Compound & Symmetry & Theory & Remark & Result \\
\hline
SrCaCdS$_{3}$ & C2/c & DFT-PBEsol & - & cell volume V (Z = 4) 548.9 Å³; volume per atom 22.87 Å³ \\
Ba3Mn2As2Te2 & I4/mmm & r2SCAN+rVV10 & - & cell volume V (Z = 2) 526.7 Å³ \\
cubic perovskite KTaO$_{3}$ & - & SevenNet-l3i5 (machine-learned potential) & - & cell volume V 65.48 Å³; number of atoms in the cell 5 \\
Rb$_{3}$Y$_{18}$Sn$_{4}$Se$_{17}$ & P1 & DFT-r2SCAN & - & cell volume V (Z = 1) 1138 Å³ \\
theta-Fe4Al13 & C2/m & rev-vdW-DF2 & - & cell volume V (102 atoms) 1454 Å³ \\
Ba2Pb2As2O & I4/mmm & DFT-r2SCAN & - & cell volume V 410.5 Å³; number of formula units Z 2 \\
Rb$_{2}$ReI$_{6}$ & Fm$\bar{3}$m & DFT-PBEsol & not the ground state & cell volume V (Z = 4) 1415 Å³; volume per atom 39.31 Å³ \\
AgAuInBSe4 & I-4 & DFT-PBEsol & - & cell volume V (Z = 2) 363.6 Å³ \\